DFT results

- Cu13Al3 (No. 38): DFT (r2SCAN) plasma frequency ωp 7.04 eV, rms Fermi velocity ⟨v_F²⟩^(1/2) 8.91 ×10⁵ m/s, electrical resistivity times electron MFP 9.27 ×10⁻¹⁶ Ω m², min. plasma freq. 6.80 eV, maximum plasma frequency 7.44 eV, ρλ product along the best axis 8.64 ×10⁻¹⁶ Ω m²
- sigma-phase Nb2Pt: DFT (r2SCAN) plasma frequency ωp 2.50 eV, rms Fermi velocity ⟨v_F²⟩^(1/2) 2.06 ×10⁵ m/s, electrical resistivity times electron MFP 19.0 ×10⁻¹⁶ Ω m², min. plasma freq. 2.02 eV, maximum plasma frequency 3.26 eV, ρλ product along the best axis 12.7 ×10⁻¹⁶ Ω m²
- Zr4AuC2Bi (No. 187): DFT (r2SCAN) plasma frequency ωp 3.57 eV, rms Fermi velocity ⟨v_F²⟩^(1/2) 3.71 ×10⁵ m/s, electrical resistivity times electron MFP 15.7 ×10⁻¹⁶ Ω m², min. plasma freq. 2.66 eV, maximum plasma frequency 3.95 eV, ρλ product along the best axis 13.3 ×10⁻¹⁶ Ω m²
- CsIr2Sb2 (No. 139): r2SCAN+rVV10 plasma frequency ωp 3.13 eV, rms Fermi velocity ⟨v_F²⟩^(1/2) 6.00 ×10⁵ m/s, electrical resistivity times electron MFP 30.6 ×10⁻¹⁶ Ω m², min. plasma freq. 1.76 eV, maximum plasma frequency 3.62 eV, ρλ product along the best axis 22.7 ×10⁻¹⁶ Ω m²
- TiCoZn (Cmcm): DFT (r2SCAN) plasma frequency ωp 3.58 eV, rms Fermi velocity ⟨v_F²⟩^(1/2) 3.52 ×10⁵ m/s, electrical resistivity times electron MFP 14.5 ×10⁻¹⁶ Ω m², min. plasma freq. 2.55 eV, maximum plasma frequency 4.18 eV, ρλ product along the best axis 11.2 ×10⁻¹⁶ Ω m²
- NbCrP (No. 62): DFT (r2SCAN) plasma frequency ωp 2.11 eV, rms Fermi velocity ⟨v_F²⟩^(1/2) 2.54 ×10⁵ m/s, electrical resistivity times electron MFP 30.6 ×10⁻¹⁶ Ω m², min. plasma freq. 2.08 eV, maximum plasma frequency 2.14 eV, ρλ product along the best axis 30.4 ×10⁻¹⁶ Ω m²
- ThCr2Si2-type PrCo2Si2 (No. 139): DFT (r2SCAN) plasma frequency ωp 3.79 eV, rms Fermi velocity ⟨v_F²⟩^(1/2) 4.19 ×10⁵ m/s, electrical resistivity times electron MFP 15.0 ×10⁻¹⁶ Ω m², min. plasma freq. 3.38 eV, maximum plasma frequency 4.49 eV, ρλ product along the best axis 11.5 ×10⁻¹⁶ Ω m²
- Ca11Re4O24 (No. 80): DFT (r2SCAN) plasma frequency ωp 0.38 eV, rms Fermi velocity ⟨v_F²⟩^(1/2) 0.80 ×10⁵ m/s, electrical resistivity times electron MFP 324 ×10⁻¹⁶ Ω m², min. plasma freq. 0.37 eV, maximum plasma frequency 0.39 eV, ρλ product along the best axis 308 ×10⁻¹⁶ Ω m²
- Sr2CoOsO6 (P-1): r2SCAN+U plasma frequency ωp 0.31 eV, rms Fermi velocity ⟨v_F²⟩^(1/2) 0.71 ×10⁵ m/s, electrical resistivity times electron MFP 408 ×10⁻¹⁶ Ω m², min. plasma freq. 0.14 eV, maximum plasma frequency 0.44 eV, ρλ product along the best axis 237 ×10⁻¹⁶ Ω m²
- LaMgAu4Zn2 (No. 166): DFT (r2SCAN) plasma frequency ωp 5.46 eV, rms Fermi velocity ⟨v_F²⟩^(1/2) 7.46 ×10⁵ m/s, electrical resistivity times electron MFP 13.2 ×10⁻¹⁶ Ω m², min. plasma freq. 3.42 eV, maximum plasma frequency 6.24 eV, ρλ product along the best axis 10.4 ×10⁻¹⁶ Ω m²
- Y2Fe17C3 (No. 166): DFT (r2SCAN) plasma frequency ωp 2.13 eV, rms Fermi velocity ⟨v_F²⟩^(1/2) 2.01 ×10⁵ m/s, electrical resistivity times electron MFP 25.0 ×10⁻¹⁶ Ω m², min. plasma freq. 2.02 eV, maximum plasma frequency 2.35 eV, ρλ product along the best axis 22.3 ×10⁻¹⁶ Ω m²
- RhAuAl2 (Cm): DFT (r2SCAN) plasma frequency ωp 3.82 eV, rms Fermi velocity ⟨v_F²⟩^(1/2) 5.34 ×10⁵ m/s, electrical resistivity times electron MFP 19.4 ×10⁻¹⁶ Ω m², min. plasma freq. 2.79 eV, maximum plasma frequency 4.42 eV, ρλ product along the best axis 13.9 ×10⁻¹⁶ Ω m²
- Zn6P5 (No. 167): DFT (r2SCAN) plasma frequency ωp 2.62 eV, rms Fermi velocity ⟨v_F²⟩^(1/2) 3.25 ×10⁵ m/s, electrical resistivity times electron MFP 26.5 ×10⁻¹⁶ Ω m², min. plasma freq. 2.10 eV, maximum plasma frequency 3.43 eV, ρλ product along the best axis 19.1 ×10⁻¹⁶ Ω m²
- Au7Zn2Al (No. 15): DFT (r2SCAN) plasma frequency ωp 5.98 eV, rms Fermi velocity ⟨v_F²⟩^(1/2) 9.19 ×10⁵ m/s, electrical resistivity times electron MFP 13.5 ×10⁻¹⁶ Ω m², min. plasma freq. 5.72 eV, maximum plasma frequency 6.47 eV, ρλ product along the best axis 12.0 ×10⁻¹⁶ Ω m²
- Ba3Rh7Si2 (R-3m): DFT (r2SCAN) plasma frequency ωp 2.63 eV, rms Fermi velocity ⟨v_F²⟩^(1/2) 3.00 ×10⁵ m/s, electrical resistivity times electron MFP 23.4 ×10⁻¹⁶ Ω m², min. plasma freq. 2.58 eV, maximum plasma frequency 2.72 eV, ρλ product along the best axis 22.0 ×10⁻¹⁶ Ω m²
- CsBaHg4 (P6/mmm): DFT (r2SCAN) plasma frequency ωp 3.13 eV, rms Fermi velocity ⟨v_F²⟩^(1/2) 4.91 ×10⁵ m/s, electrical resistivity times electron MFP 26.2 ×10⁻¹⁶ Ω m², min. plasma freq. 1.56 eV, maximum plasma frequency 3.68 eV, ρλ product along the best axis 19.9 ×10⁻¹⁶ Ω m²
- Co3Ga4 (No. 166): DFT (r2SCAN) plasma frequency ωp 3.19 eV, rms Fermi velocity ⟨v_F²⟩^(1/2) 2.83 ×10⁵ m/s, electrical resistivity times electron MFP 15.6 ×10⁻¹⁶ Ω m², min. plasma freq. 2.65 eV, maximum plasma frequency 3.42 eV, ρλ product along the best axis 13.5 ×10⁻¹⁶ Ω m²
- ScPuI4 (P2/m): r2SCAN+rVV10 plasma frequency ωp 0.62 eV, rms Fermi velocity ⟨v_F²⟩^(1/2) 1.50 ×10⁵ m/s, electrical resistivity times electron MFP 210 ×10⁻¹⁶ Ω m², min. plasma freq. 0.04 eV, maximum plasma frequency 0.84 eV, ρλ product along the best axis 119 ×10⁻¹⁶ Ω m²
- Sr7Ru6O21 (No. 146): DFT (r2SCAN) plasma frequency ωp 1.20 eV, rms Fermi velocity ⟨v_F²⟩^(1/2) 3.03 ×10⁵ m/s, electrical resistivity times electron MFP 103 ×10⁻¹⁶ Ω m², min. plasma freq. 0.02 eV, maximum plasma frequency 1.47 eV, ρλ product along the best axis 68.7 ×10⁻¹⁶ Ω m²
- CaRu4P12 skutterudite: DFT (r2SCAN) plasma frequency ωp 1.87 eV, rms Fermi velocity ⟨v_F²⟩^(1/2) 3.27 ×10⁵ m/s, electrical resistivity times electron MFP 52.1 ×10⁻¹⁶ Ω m²
- La3Ni4Ga4 (I-43m): DFT (r2SCAN) plasma frequency ωp 2.45 eV, rms Fermi velocity ⟨v_F²⟩^(1/2) 2.84 ×10⁵ m/s, electrical resistivity times electron MFP 25.2 ×10⁻¹⁶ Ω m², spin polarization P of the electric current 52 %
- RhPd3B2 (No. 12): DFT (r2SCAN) plasma frequency ωp 4.29 eV, rms Fermi velocity ⟨v_F²⟩^(1/2) 5.54 ×10⁵ m/s, electrical resistivity times electron MFP 15.9 ×10⁻¹⁶ Ω m², min. plasma freq. 3.74 eV, maximum plasma frequency 4.83 eV, ρλ product along the best axis 13.7 ×10⁻¹⁶ Ω m²
- YTiP2 (R-3m): DFT (r2SCAN) plasma frequency ωp 3.61 eV, rms Fermi velocity ⟨v_F²⟩^(1/2) 4.34 ×10⁵ m/s, electrical resistivity times electron MFP 17.8 ×10⁻¹⁶ Ω m², min. plasma freq. 3.57 eV, maximum plasma frequency 3.68 eV, ρλ product along the best axis 17.3 ×10⁻¹⁶ Ω m²
- Ca2Pt4AgSb3 (P-4m2): DFT (r2SCAN) plasma frequency ωp 4.37 eV, rms Fermi velocity ⟨v_F²⟩^(1/2) 6.45 ×10⁵ m/s, electrical resistivity times electron MFP 17.2 ×10⁻¹⁶ Ω m², min. plasma freq. 3.65 eV, maximum plasma frequency 4.70 eV, ρλ product along the best axis 14.7 ×10⁻¹⁶ Ω m²
- Ba2NiSbN (No. 123): r2SCAN+rVV10 plasma frequency ωp 3.94 eV, rms Fermi velocity ⟨v_F²⟩^(1/2) 6.85 ×10⁵ m/s, electrical resistivity times electron MFP 23.0 ×10⁻¹⁶ Ω m², min. plasma freq. 0.80 eV, maximum plasma frequency 6.72 eV, ρλ product along the best axis 7.95 ×10⁻¹⁶ Ω m²
- Sm3Rh (No. 62): DFT (r2SCAN) plasma frequency ωp 1.82 eV, rms Fermi velocity ⟨v_F²⟩^(1/2) 1.98 ×10⁵ m/s, electrical resistivity times electron MFP 32.1 ×10⁻¹⁶ Ω m², min. plasma freq. 1.63 eV, maximum plasma frequency 1.91 eV, ρλ product along the best axis 29.0 ×10⁻¹⁶ Ω m²
- Ti3Mn4Ge4 (No. 71): DFT (r2SCAN) plasma frequency ωp 2.30 eV, rms Fermi velocity ⟨v_F²⟩^(1/2) 2.41 ×10⁵ m/s, electrical resistivity times electron MFP 24.4 ×10⁻¹⁶ Ω m², min. plasma freq. 1.61 eV, maximum plasma frequency 2.88 eV, ρλ product along the best axis 16.4 ×10⁻¹⁶ Ω m²
- La2ZnSnBi3 (No. 115): r2SCAN+rVV10 plasma frequency ωp 3.63 eV, rms Fermi velocity ⟨v_F²⟩^(1/2) 6.22 ×10⁵ m/s, electrical resistivity times electron MFP 25.6 ×10⁻¹⁶ Ω m², min. plasma freq. 2.26 eV, maximum plasma frequency 4.15 eV, ρλ product along the best axis 20.4 ×10⁻¹⁶ Ω m²
- Pd4Au3 (No. 71): DFT (r2SCAN) plasma frequency ωp 5.37 eV, rms Fermi velocity ⟨v_F²⟩^(1/2) 4.18 ×10⁵ m/s, electrical resistivity times electron MFP 9.68 ×10⁻¹⁶ Ω m², min. plasma freq. 4.71 eV, maximum plasma frequency 5.81 eV, ρλ product along the best axis 7.03 ×10⁻¹⁶ Ω m²
- PaHCl (No. 166): r2SCAN+rVV10 plasma frequency ωp 2.59 eV, rms Fermi velocity ⟨v_F²⟩^(1/2) 2.79 ×10⁵ m/s, electrical resistivity times electron MFP 23.4 ×10⁻¹⁶ Ω m², min. plasma freq. 0.35 eV, maximum plasma frequency 3.16 eV, ρλ product along the best axis 15.8 ×10⁻¹⁶ Ω m²
- YHf3Ru4 (No. 166): DFT (r2SCAN) plasma frequency ωp 5.09 eV, rms Fermi velocity ⟨v_F²⟩^(1/2) 8.64 ×10⁵ m/s, electrical resistivity times electron MFP 16.8 ×10⁻¹⁶ Ω m², min. plasma freq. 5.07 eV, maximum plasma frequency 5.12 eV, ρλ product along the best axis 16.7 ×10⁻¹⁶ Ω m²
- Ti2Mn2RuIrSi2 (No. 115): DFT (r2SCAN) plasma frequency ωp 2.50 eV, rms Fermi velocity ⟨v_F²⟩^(1/2) 2.67 ×10⁵ m/s, electrical resistivity times electron MFP 22.0 ×10⁻¹⁶ Ω m², min. plasma freq. 2.45 eV, maximum plasma frequency 2.61 eV, ρλ product along the best axis 19.8 ×10⁻¹⁶ Ω m²